La₃Cr₂N₆ in I4/mmm, #139 was studied in HISS (remark: doubtful; other calculations of this phase find no net moment), where its net magnetic moment per f.u. equals 3.00 μ_B.

Within r²SCAN, Na₄Mn₄P₃N in Pmmn, #59 is found to have a net magnetic moment per f.u. of 0.00 μ_B.

Within HSE12, MnNb2O6 in P42/mnm (remark: other calculations of this phase find no net moment) is found to have a net magnetic moment per f.u. of 5.00 μ_B.

LuNiGa4 in Cmcm was studied in GGA-PBEsol, where its net magnetic moment per f.u. equals 0.00 μ_B.

RbSnBr3 in Pna21 was studied in r²SCAN+rVV10, where its net magnetic moment per f.u. equals 0.00 μ_B.

Within r²SCAN+rVV10, RuAg2S2F4 in C2/m (remark: another spin order may be lower) is found to have a net magnetic moment per f.u. of 1.48 μ_B.

Within r²SCAN, Ni3Se2 in Ia-3d is found to have a net magnetic moment per f.u. of 0.00 μ_B.

CaMgMnO₄ in Fmm2, #42 was studied in mBJ, where its net magnetic moment per f.u. equals 0.00 μ_B.

LiNbIrGa in F4̄3m, #216 was studied in r²SCAN, where its net magnetic moment per f.u. equals 0.00 μ_B.

Within r²SCAN, ZrFe₆Sn₆ in P6/mmm, #191 is found to have a net magnetic moment per f.u. of 0.00 μ_B.

PbW₂O₇ in Fmm2, #42 was studied in r²SCAN, where its net magnetic moment per f.u. equals 0.00 μ_B.

Within r²SCAN, YAl7N8 in P3m1 is found to have a net magnetic moment per f.u. of 0.00 μ_B.

Within HSE12, FeNi₅ in P2/m, #10 (remark: another spin order may be lower) is found to have a net magnetic moment per f.u. of 7.96 μ_B.

Within vdW-DF3-opt2, Bi2AuS2Cl3 in C2/m is found to have a net magnetic moment per f.u. of 0.00 μ_B.

Within r²SCANh, SrNb₂O₄ in Pbcm, #57 is found to have a net magnetic moment per f.u. of 0.00 μ_B.

Within r²SCAN, KAlH₂ in Cmcm, #63 is found to have a net magnetic moment per f.u. of 0.00 μ_B.

Within r²SCAN, Y2CoTi2N5 in Immm is found to have a net magnetic moment per f.u. of 0.00 μ_B.

Within r²SCAN+rVV10, Sn16ICl8F55 in P4mm is found to have a net magnetic moment per f.u. of 0.00 μ_B.

orthorhombic NdFeO₃ was studied in r²SCANh (remark: in its own antiferromagnetic order; 4f moments left out), where its net magnetic moment per f.u. equals 0.00 μ_B.

Within PBEsol+SOC, Cr₂FeAl in F4̄3m, #216 (remark: doubtful) is found to have a net magnetic moment per f.u. of 1.03 μ_B.

Within r²SCAN, Zr₅GeSb₃ in P6₃/mcm, #193 is found to have a net magnetic moment per f.u. of 0.00 μ_B.

Within r²SCAN+U, MgFe₂Mo₂O₈Cl₂ in C2/m, #12 is found to have a net magnetic moment per f.u. of 0.00 μ_B.

Within r²SCAN, Ti₅Fe₄Ag in P4/mmm, #123 is found to have a net magnetic moment per f.u. of 0.00 μ_B.

CsEuF₃ in Pm3̄m, #221 was studied in r²SCAN (remark: the magnetic order is undecided), where its net magnetic moment per f.u. equals 7.0 μ_B.